| crystal | symmetry | theory | result |
|---|---|---|---|
| Ga₂PtMg₂ | C2/m | r2SCAN | energy above the ground-state hull 51 meV per atom; cohesive energy 3.48 eV per atom; Fermi-level density of states 0.32 per eV per atom; bare Sommerfeld coefficient 3.80 mJ/(mol K²); mass per unit volume 6.96 g/cm^3; heat of formation with spin-orbit effects included -0.515 eV per atom |
| In₇Cu₄La₃ | C2/m | r2SCAN | energy above the ground-state hull 31 meV per atom; cohesive energy 3.59 eV per atom; Fermi-level density of states 0.45 per eV per atom; bare Sommerfeld coefficient 15.0 mJ/(mol K²); mass per unit volume 7.72 g/cm^3 |
| NiTi₄Si | P4/mcc | r2SCAN | energy above the ground-state hull 32 meV per atom; cohesive energy 5.14 eV per atom; Fermi-level density of states 0.80 per eV per atom; bare Sommerfeld coefficient 11.34 mJ/(mol K²); mass per unit volume 5.05 g/cm^3 |
| ScHf2ZrN4 | P2/m | r2SCAN | energy above the ground-state hull 23 meV per atom; cohesive energy 7.22 eV per atom; Fermi-level density of states 0.27 per eV per atom; bare Sommerfeld coefficient 5.04 mJ/(mol K²); mass per unit volume 9.79 g/cm^3; heat of formation with spin-orbit effects included -2.015 eV per atom |
| GeP₃ | Pmm2 | r2SCAN | energy above the ground-state hull 132 meV per atom; cohesive energy 3.39 eV per atom; Fermi-level density of states 0.29 per eV per atom; bare Sommerfeld coefficient 2.76 mJ/(mol K²); mass per unit volume 4.00 g/cm^3 |
| Y2CuSi3 | P6/mmm | r2SCAN | energy above the ground-state hull 12 meV per atom; cohesive energy 5.14 eV per atom; Fermi-level density of states 0.31 per eV per atom; bare Sommerfeld coefficient 4.44 mJ/(mol K²); mass per unit volume 4.82 g/cm^3 |
| CeIr2Si | I41/amd | r2SCAN | energy above the ground-state hull 0.0 meV per atom; cohesive energy 6.81 eV per atom; Fermi-level density of states 0.71 per eV per atom; bare Sommerfeld coefficient 6.72 mJ/(mol K²); mass per unit volume 12.49 g/cm^3; heat of formation with spin-orbit effects included -1.071 eV per atom |
| FeSr₂BaO₅ | Immm | r²SCAN+U | energy above the ground-state hull 39 meV per atom; Fermi-level density of states 0.40 per eV per atom; bare Sommerfeld coefficient 8.55 mJ/(mol K²); mass per unit volume 5.56 g/cm^3 |
| AuGaTe2 | Pna21 | r²SCAN+rVV10 | energy above the ground-state hull 43 meV per atom; cohesive energy 3.18 eV per atom; Fermi-level density of states 0.002 per eV per atom; bare Sommerfeld coefficient 0.016 mJ/(mol K²); mass per unit volume 7.34 g/cm^3; heat of formation with spin-orbit effects included -0.203 eV per atom |
| Pd₁₂MnSb₃ | P4/mmm | r2SCAN | energy above the ground-state hull 27 meV per atom; cohesive energy 4.14 eV per atom; Fermi-level density of states 0.28 per eV per atom; bare Sommerfeld coefficient 10.7 mJ/(mol K²); mass per unit volume 11.07 g/cm^3; heat of formation with spin-orbit effects included -0.377 eV per atom |
| Y4Ga12Sn | Im-3m | r2SCAN | energy above the ground-state hull 71 meV per atom; cohesive energy 3.65 eV per atom; Fermi-level density of states 0.44 per eV per atom; bare Sommerfeld coefficient 17.9 mJ/(mol K²); mass per unit volume 6.45 g/cm^3; heat of formation with spin-orbit effects included -0.483 eV per atom |
| Pd14AgBi | P4/mmm | r2SCAN | energy above the ground-state hull 9 meV per atom; cohesive energy 3.99 eV per atom; Fermi-level density of states 1.19 per eV per atom; bare Sommerfeld coefficient 45.0 mJ/(mol K²); mass per unit volume 12.05 g/cm^3; heat of formation with spin-orbit effects included -0.062 eV per atom |